DFT results

Calculations on MoRu7 in P-6m2 with DFT-r2SCAN yield a plasma energy of 6.2 eV, a root mean square Fermi speed of 0.49 ×10⁶ m/s, a states of both spins at Fermi level of 0.84 per eV per atom, an electron phonon coupling lambda of 0.54, a transport electron phonon coupling of 0.50 and a phonon energy below which half of the transport coupling lies of 24 meV.
With DFT-r2SCAN, we obtain for Mg3Ru2 in P4132 a plasma energy of 2.1 eV, a root mean square Fermi speed of 0.27 ×10⁶ m/s, a coupling weighted logarithmic mean phonon energy of 20 meV, a coupling weighted root mean square phonon energy of 22 meV, a lambda times mean square phonon energy of 130 meV² and a phonon energy below which half of lambda lies of 21 meV.